Within r²SCAN, olivine-type InLiSiO4 is found to have a r²SCAN energy gap without spin-orbit interaction of 4.00 eV.

Within r2SCAN+U, tetragonal CaPaMo2O8 (calcium protactinium molybdenum oxide) [I-4] is found to have a me* (∥ ab) of 7.2 m₀ and an electron effective mass along c of 5.1 m₀.

Within r²SCAN, tetragonal Ti3Cu4Si6 (titanium copper silicide) [I4/mmm] (remark: metallic, and in good metals electrons carry most of the heat) is found to have a K/μ of 1.62, a P-wave velocity VP of 6.98 km s⁻¹, a transverse speed of sound of 4.06 km s⁻¹, a Debye sound velocity vD of 4.51 km s⁻¹, a characteristic Debye temperature Θ of 564 K and a minimum lattice thermal conductivity of 1.5 W/(m·K).

tetragonal BaCaGe (barium calcium germanide) [P4/nmm] (T = 300 K) was studied in r²SCAN, where its κL equals 1.8 W/(m·K), its lattice thermal conductivity κl in the absence of isotopic disorder equals 1.8 W/(m·K), its lattice contribution to the thermal conductivity with 100 nm grains equals 1.4 W/(m·K), its lattice thermal diffusivity (D_lat) equals 1.5 mm²/s, its constant-volume volumetric heat capacity ρc_v equals 1.18 MJ/(m³ K) and its heat-capacity-weighted anharmonic phonon linewidth as a percentage of frequency equals 2.6.

Within r2SCAN+rVV10, monoclinic C14H19NO2 [P2_1] is found to have a hole effective mass along the b axis of 1.7 m₀, a hole effective mass at 3° from the a axis of 6.1 m₀ and a hole effective mass mh* at 3° from the (001) normal of 46 m₀.

GdNbO4 [P2/c] was studied in r²SCAN (remark: without LO-TO splitting), where its ω_max(Γ) equals 799 cm^-1.

orthorhombic Ca-Ni-Pt-Sn compound Ca2NiPtSn4 [Amm2] was studied in r²SCAN, where its CIE 1976 lightness equals 77, its color coordinate a* equals 1, its CIELAB b* equals 1 and its CIELAB chroma C* equals 1.

monoclinic ordered Mg0.5Zn0.375Cd0.125Se [C2] (uniaxial [001] strain of +3%) was studied in HSE06, where its electron effective mass m* equals 0.17 m₀.

Within r²SCAN, Th(TeO3)2 [P21/c] is found to have an electron effective mass m* of 2.40 m₀.

N-type conduction in rhombohedral Al4C3 was studied in r2SCAN with spin–orbit coupling, where its Seebeck coefficient S at T = 300 K and doping concentration 1e+18 cm⁻³ equals -510 μV K⁻¹, its Seebeck coefficient S at T = 300 K and doping concentration 1e+19 cm⁻³ equals -317 μV K⁻¹, its Seebeck coefficient S at T = 300 K and doping concentration 1e+20 cm⁻³ equals -156 μV K⁻¹ and its Seebeck coefficient S at T = 300 K and doping concentration 1e+21 cm⁻³ equals -36 μV K⁻¹.

cubic HfVF6 (hafnium vanadium fluoride) [Fm-3m] (fixed HfNbF6 cell) was studied in r²SCAN, where its lowest optical phonon frequency at Γ (imaginary shown as negative) equals 81.00 cm^-1.

Within r²SCAN, MnFe14Ir [Cmmm] is found to have a number of electrons in occupied 3d states per Mn atom of 5.8, an occupied Mn 3d band center relative to the Fermi level of -2.13 eV, a number of electrons in occupied 3d states per Fe atom of 6.7, an occupied Fe 3d band center relative to the Fermi level of -2.43 eV, a number of electrons in occupied 5d states per Ir atom of 8.1 and an occupied Ir 5d band center relative to the Fermi level of -3.33 eV.

monoclinic Sr2MnTaO6 (strontium manganese tantalum oxide) [C2/m] was studied in r2SCAN+U, where its abs(CQ) for Mn equals 30.4 MHz, its highest nuclear quadrupole resonance frequency of manganese equals 9.09 MHz, its principal component of the electric field gradient at the tantalum site equals -18.1 ×10²¹ V/m², its asymmetry parameter η of the Ta EFG tensor equals 0.22, its abs(CQ) for Ta equals 1385 MHz and its highest nuclear quadrupole resonance frequency of tantalum equals 295 MHz.

Ag2SnBi [P4/mmm] was studied in r²SCAN, where its real relative permittivity (n² − k²) at 633 nm equals -18 and its imaginary part of the dielectric function at 633 nm equals 20.

FrTi2Cl7 [P21/m] was studied in r2SCAN+U+rVV10 shifted to the HSE06 gap, where its E_onset (direct absorption, α = 1/μm) equals 2.82 eV, its calculated excess of the optical onset over the energy gap equals 0.00 eV, its E_onset (direct absorption, α = 10/μm) equals 4.60 eV, its α at 589 nm (direct transitions only) equals 0.00 per μm and its theoretical maximum power conversion efficiency of a 0.5 μm thick solar cell from direct absorption equals 3.2 %.

A (100) slab of tetragonal CuZrGeAs [P4/nmm] (CuZrGeAs-terminated, with CuZrGeAs beneath) was studied in r²SCAN, where its surface energy γ equals 1.57 J m⁻².

Ca3Ni4Si4 [I-43m] was studied in r²SCAN, where its ε2 at 3 eV excluding the intraband (Drude) term equals 9.8 and its ε2 at 5 eV excluding the intraband (Drude) term equals 8.0.

Within r2SCAN shifted to the HSE06 gap with spin–orbit coupling, trigonal KRb2At3 [P-3m1] is found to have a zero-frequency electronic refractive index of 1.82, a high-frequency dielectric constant of 3.32, a 589 nm refractive index of 1.90, a birefringence Δn at long wavelengths of 0.001, a birefringence at a wavelength of 589 nm of 0.001 and an Abbe coefficient of 14.

Within r²SCAN, monoclinic Ga4SnO8 (gallium tin oxide) [C2/m] is found to have an electron effective mass m* of 0.28 m₀.

Within HSE06, monoclinic YLi4SbO6 [C2] is found to have a calculated direct gap Eg^dir of 5.29 eV, a calculated Eg^SOC of 5.17 eV and a calculated lowest direct bandgap including spin-orbit interaction of 5.29 eV.

Within r²SCAN, a (011) slab of orthorhombic ZnPdIr2Mg2Y3 [Amm2] (YMgPd-terminated, with Zn beneath and, on the other side, Mg-terminated, with Ir beneath) is found to have a mean surface excess energy per unit area of 1.23 J m⁻² and a mean tensile surface stress averaged over in-plane directions of 0.7 N/m.

Re3Se4Br [P21/c] was studied in r²SCAN, where its principal component of the electric field gradient at the bromine site equals 38.1 ×10²¹ V/m², its asymmetry parameter η of the Br EFG tensor equals 0.76, its abs(CQ) for Br equals 284 MHz and its highest nuclear quadrupole resonance frequency of bromine equals 155 MHz.

Ti4AgGa7Al4 [P4/mmm] was studied in r²SCAN, where its magnetization M equals 0.00 Bohr magnetons per atom.

Within r2SCAN+rVV10, orthorhombic S [Fddd] is found to have a formation enthalpy of 0.09 eV per atom. Experiment gives S (monoclinic, P21/c) a formation enthalpy of 0.00311 eV/atom (298 K, relative to rhombic S).